Calculations on AlGaN₂ in R3̄m, rhombohedral with LAK yield a conduction-band effective mass of 0.34 mₑ.